DFT results

| Crystal | Space group | Case | Functional | Computed G₀W₀ gap [eV] |
|---|---|---|---|---|
| NbO₂Br | P2₁/m, No. 11 | - | G0W0@r2SCAN | 3.40 |
| Sn₂TeSe | Pmn2₁, No. 31 | - | derived from G0W0@r2SCAN | 0.88 |
| TiHgBi₂O₆ | R3, No. 146 | - | G0W0@r2SCAN | 3.39 |
| ScAs₂P₃ | P2₁/m, No. 11 | gap: G0W0, wavelength: 1064, thickness: 500 | derived from G0W0@r2SCAN | 0.51 |